tetragonal B2CoTa2 (P4/mbm) was studied in r2SCAN meta-GGA, where its resistivity times mean free path along worst axis equals 23.8 ×10⁻¹⁶ Ω m².
orthorhombic Ca2In3Sn (Pmm2) was studied in r2SCAN meta-GGA (remark: metallic, and in good metals electrons carry most of the heat), where its bulk over shear modulus equals 2.98, its longitudinal sound speed equals 3.29 km/s, its transverse sound speed equals 1.58 km/s, its mean sound speed equals 1.78 km/s, its Debye temperature equals 177 K and its minimum lattice thermal conductivity equals 0.40 W/(m K).
Within rev-vdW-DF2, tetragonal RhRuTiZn (P4mm) is found to have a density of states within about 0.2 eV of the Fermi level of 0.533 states/eV per atom and a mean Fermi velocity of 3.941 10⁵ m/s.
monoclinic NSbSr2Zn (P21/m) was studied in r2SCAN + SOC (remark: The undoped crystal's own electrons and holes change the coefficient by 10 μV/K or more up to 10¹⁹ per cm³ at 900 K, and the second set's often at heavier doping and lower temperature too. Those values hang on the gap, and on giving electrons and holes the same relaxation time. r2SCAN usually makes a gap too narrow. HSE06 gives these bands a gap of 1.00 eV), where its undoped Seebeck coefficient (600 K) equals 330 μV/K and its undoped Seebeck coefficient (900 K) equals 246 μV/K.
Within r2SCAN+rVV10, chalcopyrite CdGeAs2 (I-42d) is found to have a thermal pressure at 300 K (a) of 1.3 MPa/K, a thermal pressure at 300 K (b) of 1.3 MPa/K and a thermal pressure at 300 K (c) of 0.96 MPa/K.
orthorhombic GaPtScY (Amm2) was studied in DFT (PBEsol), where its volume equals 20.4 Å³/atom.
Within HSE06 hybrid DFT, electrons in KTbS2 (R-3m) is found to have a Seebeck coefficient at 300 K (doping 1e+18 per cm³) of -531 μV/K, a Seebeck coefficient at 300 K (doping 1e+19 per cm³) of -334 μV/K, a Seebeck coefficient at 300 K (doping 1e+20 per cm³) of -152 μV/K and a Seebeck coefficient at 300 K (doping 1e+21 per cm³) of -42 μV/K.
Within r2SCAN meta-GGA, a (101) slab of tetragonal ordered ZnSn0.5Ge0.5P2 (I-4) (top layer Zn, then P and, on the other side, top layer P, then Zn, P and Ge) is found to have a mean surface energy of 1.08 J/m² and a mean tensile surface stress averaged over directions of 1.2 N/m.
Cu6Si (R-3m) was studied in r2SCAN meta-GGA, where its mean Bader basin volume (Cu) equals 11.3 Å³ and its mean Bader basin volume (Si) equals 13.2 Å³.
orthorhombic NbRh2Zn (Pmmn) was studied in r2SCAN meta-GGA, where its states at the Fermi level equals 0.57 per eV per atom.
Within PBE0, tetragonal ordered Mg0.25Cd0.25Zn0.5Te (P-4m2) is found to have a calculated band gap of 2.78 eV.
Within r2SCAN+rVV10, triclinic F8H2LiPt (P-1) is found to have a site moments (Pt) of 0.37 μB.
Ba4Cu2O7 (P21/c) (at 300 K) was studied in r2SCAN meta-GGA, where its lattice thermal conductivity equals 3.9 W/(m K), its isotopically pure lattice thermal conductivity equals 3.9 W/(m K), its lattice thermal conductivity in 100 nm grains equals 2.4 W/(m K), its lattice thermal diffusivity equals 1.7 mm²/s, its isochoric heat capacity equals 2.21 MJ/(m³ K) and its heat capacity weighted anharmonic linewidth percent of frequency equals 2.8.
cubic OTi (Pm-3m) was studied in r2SCAN meta-GGA, where its formation energy equals -2.66 eV/atom. Experiment gives OTi (phase not stated) a formation enthalpy of -519.7 kJ/mol (298 K).
Within r2SCAN + SOC, Fe7GaN2 (Fm-3m) is found to have an orbital moments (spins along a, N) of 0.003 μB.
monoclinic Ag2BaGeS3Se (Cm) was studied in r2SCAN + SOC (remark: The undoped crystal's own electrons and holes change the coefficient by 10 μV/K or more up to 10¹⁸ per cm³ at 900 K, and the second set's often at heavier doping and lower temperature too. Those values hang on the gap, and on giving electrons and holes the same relaxation time. r2SCAN usually makes a gap too narrow. HSE06 gives these bands a gap of 1.44 eV), where its undoped conductivity over relaxation time (best conducting, 600 K) equals 0.00081 ×10¹⁸ per Ω m s, its undoped conductivity over relaxation time (best conducting, 900 K) equals 0.023 ×10¹⁸ per Ω m s, its undoped conductivity over relaxation time (second, 600 K) equals 0.00078 ×10¹⁸ per Ω m s, its undoped conductivity over relaxation time (second, 900 K) equals 0.022 ×10¹⁸ per Ω m s, its undoped conductivity over relaxation time (third, 600 K) equals 0.00045 ×10¹⁸ per Ω m s and its undoped conductivity over relaxation time (third, 900 K) equals 0.013 ×10¹⁸ per Ω m s.
hexagonal Al2Y (P6/mmm) was studied in RPA@r2SCAN (remark: doubtful: it includes the strain energy of another functional's geometry), where its formation energy equals -0.59 eV/atom. In the lab, Al2Y (Fd-3m) shows a formation enthalpy of -151 kJ/mol (298 K).
Within r2SCAN meta-GGA, hexagonal Sc5SiSn3 (P63/mcm) is found to have a net magnetic moment of 0.00 μB/atom.
triclinic C7H10FO7PS (P-1) was studied in HSE06 hybrid DFT, where its calculated band gap equals 5.43 eV.
tetragonal AgAl2Fe (P4/mmm) was studied in r2SCAN meta-GGA, where its resistivity times mean free path along worst axis equals 23.9 ×10⁻¹⁶ Ω m².
Within r2SCAN meta-GGA, TlSe-type InTe2Tl ((100) plane strained biaxially by -3%) is found to have an energy relative to the unstrained cell of 9.978 meV/atom and a mean in-plane stress, positive in tension of -1.612 GPa.
Within HSE06 hybrid DFT, the point defect Be(i) in tetragonal BeCd3Te4 (I-42m) (remark: further charges may be stable) is found to have a transition level above valence band (+2/0) of 1.67 eV and a transition level below conduction band (+2/0) of 0.39 eV.
Within r2SCAN meta-GGA, tetragonal ordered Sr0.5Ca0.5F2 (P4/mmm) is found to have a rms displacement at 298 K (Sr, c) of 0.079 Å, a rms displacement at 298 K (Sr, perpendicular to c) of 0.079 Å, a rms displacement at 298 K (Ca, c) of 0.083 Å, a rms displacement at 298 K (Ca, perpendicular to c) of 0.084 Å, a rms displacement at 298 K (F, c) of 0.097 Å and a rms displacement at 298 K (F, perpendicular to c) of 0.100 Å.
Within r2SCAN+U, orthorhombic O7SrV3 (Pmmn) is found to have an electron density of states mass of 7.4 m_e, an effective density of conduction states at 300 K of 5.1e+20 per cm³, a distance to the next conduction band of its spin of 0.01 eV, a hole mass of 9.7 m_e, a hole density of states mass of 9.7 m_e and an effective density of valence states at 300 K of 7.6e+20 per cm³.